Computed values

Formula & Symmetry & System & Theory & Remark & Result \\
\hline
Ga2AuY & #63 & - & DFT (r2SCAN) & - & electrons per atom (filled shells, Ga 4p) 2.3; band centre from the Fermi level (filled shells, Ga 4p) -3.58 eV \\
ScLuSi & #139 & - & MACE-MPA-0 (machine-learned potential) & - & lowest optical phonon at the zone centre (negative if imaginary) 63.16 cm⁻¹ \\
CaBa2F6 & #71 & Nd replacing Ca, Δμ at the growth limit of lowest defect ΔHf & r²SCAN with HSE06 band edges & further charges may be stable & formation energy with Fermi level in mid gap -2.83 eV \\
PtBa4O6 & #167 & - & hybrid DFT (HSE06) & - & computed least direct gap 3.54 eV; computed band gap with spin-orbit coupling 3.41 eV; computed least direct gap with spin-orbit coupling 3.56 eV \\
WMgCa2O6 & #87 & - & DFT (r2SCAN) & - & hole mass (in the ab plane) 4.0 m_e; hole mass (along c) 2.2 m_e \\
monoclinic HfO2 & #14 & C replacing O & PBE0 & - & transition level above valence band (+4/+3) 3.00 eV; transition level above valence band (+3/+1) 3.25 eV; transition level above valence band (+1/-2) 3.36 eV \\
LaCuO2(01-12)/KCuO2(010) & - & - & r²SCAN+rVV10 & - & work of separation 0.380 J/m²; shortest distance across 2.62 Å; interface dipole 2.29 eV \\
Bi2PdRh & #164 & - & DFT (r2SCAN) & - & mean Bader basin volume (Rh) 19.2 Å³; mean Bader basin volume (Pd) 19.5 Å³; mean Bader basin volume (Bi) 24.4 Å³ \\